First-principles data

Formula; Space group; System; Functional; Remark; Net moment [μB/atom]; observed
H1 Sc1 Y1; P6₃/mmc; -; r2SCAN meta-GGA; the magnetic order is undecided; 0.24; -
D024 HfPt₃; -; -; r2SCAN meta-GGA; -; 0.00; -
Ag2 Eu3 In9; Immm; -; r2SCAN meta-GGA; the magnetic order is undecided; 0.00; -
B1 P1 Se3 Te1; P1; -; r²SCAN+rVV10; the magnetic order is undecided; 0.02; -
Pb3 Sc5; P6₃/mcm; -; vdW-DF-cx; -; 0.00; -
Br12 Hg1 Ni5; C2/m; -; r²SCAN+U+rVV10; -; 0.11; -
Cr2 Ge1 Te6 V1; R3; -; r²SCAN+rVV10; -; 0.74; -
Co1 Pd3; P6₃/mmc; -; DFT-LDA; -; 0.78; Co1 Pd3 (phase not stated): saturation moment per atom = 0.84 μB
Hf2Bi2N; P-3m1; -; r2SCAN meta-GGA; -; 0.00; -
Ba1 Cu1 Na2 O8 V2; C2/c; -; r²SCAN+U; -; 0.07; -
C1 Fe2 Mn1 Sc1; P4/mmm; -; PBEsol+SOC; -; 0.73; -
Cu1 Ga1 Hf1; P6₃/mmc; -; MS2; -; 0.00; -
Ni5 Sn1; R32; ferromagnetic; TM; -; 0.12; -
Se1 Y8; P6̄2m; -; r2SCAN meta-GGA; -; 0.02; -
Ir1 Pd3 Ti4; P4/mmm; -; r2SCAN meta-GGA; -; 0.00; -
Br5 I1 V2; P1; -; r²SCAN+U+rVV10; -; 0.00; -
Ca3 Si4 Sr2; P2₁/c; -; r2SCAN meta-GGA; -; 0.08; -
Nb3 Re1 Se8; Cm; sheet, 1-layer-thick film; HSE06+D3(BJ); -; 0.17; -
Ag1 Pt2; P3̄m1; -; r2SCAN meta-GGA; -; 0.00; -
Co3 Ga2 Sr1; P6/mmm; -; PBEsol+SOC; -; 0.36; -
Cr3 Ni1 O6; R3̄m; -; r²SCAN+U; the magnetic order is undecided; 0.60; -
Ga1 Na1 O6 Si2; C2/c; -; r2SCAN meta-GGA; -; 0.00; -
Cs2TlRuF6; Fm-3m; (110) surface, 6.5 Å film; r2SCAN meta-GGA; -; 0.10; -
Ga1 N1 O2 Zn2; Cmc2₁; -; r2SCAN meta-GGA; -; 0.00; -